orthorhombic SrZn$_2$O$_3$ (Cmmm); CHGNet 0.3.0 (machine-learned potential); cell volume: 172.9 Å³; number of atoms in the cell: 12
rhombohedral PbSnPBi (R3m); PET-MAD-S 1.6+D3(BJ) (machine-learned potential); cell volume (hexagonal axes, Z = 3): 447.7 Å³
orthorhombic IrNiCu (Fmm2); PET-OMat-S (machine-learned potential); cell volume: 155.2 Å³; number of atoms in the cell: 12
In2SnSiO7 (Cm); SevenNet-0 (machine-learned potential); cell volume: 304.8 Å³; number of formula units Z: 2
orthorhombic LaWB$_4$ (Cmmm); r²SCAN; cell volume: 278.5 Å³; number of formula units Z: 4
Co2B (C2/m); GGA-PBEsol; cell volume: 102.7 Å³; number of formula units Z: 4
hexagonal CuZnAs (P6$_3$mc); GGA-PBEsol; cell volume (Z = 2): 104.8 Å³
Pd6Ag2S (Fm-3m); r²SCAN; cell volume: 577.4 Å³; number of atoms in the cell: 36; volume per atom: 16.04 Å³
monoclinic BaLaMgTaO$_6$ (P2$_1$); r²SCAN; cell volume: 262.8 Å³; number of atoms in the cell: 20
Cs2CoCl6 (Fm-3m); r2SCAN+U+rVV10; cell volume (36 atoms): 1009 Å³
trigonal Zr$_3$NbAl$_2$N$_2$ (P3m1); r²SCAN; cell volume: 126.2 Å³; number of atoms in the cell: 8; volume per atom: 15.78 Å³
Mn6O (P-31m); TM; cell volume: 70.03 Å³; number of atoms in the cell: 7
tetragonal Cs$_2$ThNi$_6$P$_6$ (I4/mmm); r²SCAN; cell volume: 572.7 Å³; number of formula units Z: 2
trigonal GeSiO$_4$ (P3$_1$21); r²SCAN; cell volume: 234.7 Å³; number of formula units Z: 3
trigonal YbCd$_2$P$_2$ (P$\bar{3}$m1); mBEEF; cell volume (Z = 1): 109.9 Å³
trigonal In$_3$Ge$_2$ (P$\bar{3}$); r²SCAN; cell volume: 1513 Å³; number of formula units Z: 12; volume per atom: 25.22 Å³
orthorhombic RaSi (Cmcm); r²SCAN; cell volume: 272.0 Å³; number of formula units Z: 4
CuYS2 (I-42d); GGA-PBE; cell volume (16 atoms): 375.5 Å³; volume per atom: 23.47 Å³
monoclinic Na$_2$Ba$_2$Ir$_2$O$_9$ (C2/c); r²SCAN; cell volume: 799.2 Å³; number of formula units Z: 4
tetragonal GaAl$_4$P$_5$ (I$\bar{4}$m2); SCAN; cell volume: 407.7 Å³; number of formula units Z: 2
tetragonal Co$_4$NiAl$_5$ (P4/mmm); r²SCAN; cell volume (10 atoms): 113.6 Å³; volume per atom: 11.36 Å³
cubic TiMnIrGe (F$\bar{4}$3m); r²SCAN; cell volume (16 atoms): 212.7 Å³
rhombohedral K$_2$CdSnI$_6$ (R3); GGA-PBEsol; cell volume (hexagonal axes, Z = 3): 1235 Å³; volume per atom: 41.17 Å³
trigonal CoHf$_2$Se$_6$ (P$\bar{3}$m1); r2SCAN+rVV10; cell volume: 413.6 Å³; number of formula units Z: 2